| compound | space group | theory | atomic volume [A^3/atom] |
|---|---|---|---|
| ZrHf3C2 | R-3m | r²SCAN | 16.7 |